- hexagonal Zr6MnBi2 [P-62m]: r²SCAN+rVV10 net moment 0.00 μB/formula unit
- orthorhombic Ba2ZnF6 [Cmce]: PBEsol net magnetic moment 0.00 μB/formula unit
- NdCrO3 [Pnma]: r²SCAN (remark: 4f moments left out) net magnetic moment 0.00 μB per formula unit
- SiNF7 [R3m]: r²SCAN+rVV10 total magnetic moment 0.00 μB/formula unit
- tetragonal Mn2FeAl3 [P4/mmm]: PBEsol+SOC magnetic moment per formula unit 4.13 μB
- cubic Rh2CoSn [Fm-3m]: r²SCAN magnetic moment 2.89 μB/formula unit
- rhombohedral Sc2Cu2Be15 [R-3m]: r²SCAN net magnetic moment 0.00 μB/formula unit
- orthorhombic Zr3VCN3 [Amm2]: PBE (remark: another spin order may be lower) total spin moment per formula unit 0.79 μB
- trigonal Pb3FeNb2O9 [P-3m1]: HSE06 (remark: another spin order may be lower) magnetic moment 4.00 μB/formula unit
- rhombohedral RbIBr2 (rubidium dibromoiodate) [R-3m]: rev-vdW-DF2 net magnetisation 0.00 μB per formula unit
- rhombohedral MgTiO2 [R3m]: r²SCAN net magnetic moment 0.00 μB/formula unit
- GdZr6MoO16 [I422]: r²SCAN (remark: the magnetic order is undecided) magnetic moment 8.00 μB per formula unit